When LaZnIn (P6$_3$mc) is calculated with PET-MAD-S 1.6 (machine-learned potential), the volume of the unit cell is 153.7 Å³, the number of formula units Z is 2 and the volume per atom is 25.62 Å³.

When LiAc$_2$OsSe$_6$ (Fm$\bar{3}$m) is calculated with DFT-LDA, the unit cell volume is 897.4 Å³, the number of atoms in the cell is 40 and the volume per atom is 22.44 Å³.

We ran OFR2 on MgLaPtGe2 (I-4m2) and found that its conventional cell volume is 195.7 Å³ and its number of atoms in the cell is 10.

We ran SevenNet-0 (machine-learned potential) on Th$_2$NAsO (P3m1) and found that its conventional cell volume (5 atoms) is 100.6 Å³.

We ran CHGNet 0.3.0 (machine-learned potential) on BiScO3 (P4mm) and found that its unit cell volume (5 atoms) is 74.31 Å³.

When Al3Ga5As7Sb (Pm) is calculated with r2SCAN meta-GGA, the volume of the conventional unit cell (16 atoms) is 377.6 Å³.

We ran r2SCAN meta-GGA on NaCr$_2$H$_5$ (I4mm) and found that its unit-cell volume is 169.8 Å³ and its number of formula units Z is 2.

When KPbF$_3$ (Pm$\bar{3}$m) is calculated with GGA-PBEsol, the unit cell volume (Z = 1) is 107.8 Å³ and the volume per atom is 21.56 Å³.

When D022 VNi$_3$ is calculated with DFT-LDA, the volume of the conventional unit cell is 83.76 Å³ and the number of atoms in the cell is 8.

When TlGa$_4$Al$_3$I$_{16}$ (P1) is calculated with r2SCAN meta-GGA, the volume of the unit cell is 1011 Å³, the number of formula units Z is 1 and the volume per atom is 42.14 Å³.

We ran r2SCAN+rVV10 on AgScTe$_2$ (P2/m) and found that its volume of the unit cell is 228.6 Å³ and its number of atoms in the cell is 8.

We ran EAM (force field) on CoAl$_6$ (C2/m) and found that its conventional cell volume is 209.3 Å³ and its number of formula units Z is 2.

When LiCuGa2Te4 (I-4) is calculated with HSE06 hybrid DFT, the cell volume V is 458.2 Å³ and the number of atoms in the cell is 16.

When Sr$_3$Co$_2$O$_7$ (P$\bar{1}$) is calculated with r2SCAN+U, the volume of the conventional unit cell is 209.3 Å³ and the number of formula units Z is 1.

When Zr$_2$GeO$_6$ (C2/c) is calculated with r2SCAN meta-GGA, the unit cell volume is 778.3 Å³, the number of formula units Z is 8 and the volume per atom is 10.81 Å³.

When Hg3S2O7 (C2/c) is calculated with rev-vdW-DF2, the volume of the unit cell (48 atoms) is 833.3 Å³.

When AlB$_5$P$_6$ (Amm2) is calculated with PBE+D3(BJ), the conventional cell volume is 392.0 Å³, the number of formula units Z is 2 and the volume per atom is 16.33 Å³.

When cubic GeTe (Fm$\bar{3}$m) is calculated with DFT-LDA, the conventional cell volume is 199.6 Å³ and the number of formula units Z is 4.

When In2ZnSnN4 (Pm) is calculated with GGA-PBEsol, the conventional cell volume is 115.9 Å³, the number of formula units Z is 1 and the volume per atom is 14.48 Å³.

When RbAl$_2$I$_7$ (Fdd2) is calculated with GGA-PBE, the unit-cell volume is 7174 Å³ and the number of formula units Z is 8.

We ran GGA-PBEsol on HfFeCoIn (F$\bar{4}$3m) and found that its unit cell volume is 230.9 Å³ and its number of formula units Z is 4.

When Ta$_2$O$_5$ (Pbam) is calculated with MACE-MPA-0 (machine-learned potential), the conventional cell volume (14 atoms) is 243.2 Å³.

When Be$_4$BC$_2$ (R$\bar{3}$m) is calculated with r2SCAN meta-GGA, the unit cell volume (hexagonal axes, 42 atoms) is 278.0 Å³.

When Mg$_2$Hg$_2$SeS$_3$ (Pm) is calculated with PET-OMAD-S (machine-learned potential), the unit cell volume is 197.5 Å³, the number of formula units Z is 1 and the volume per atom is 24.68 Å³.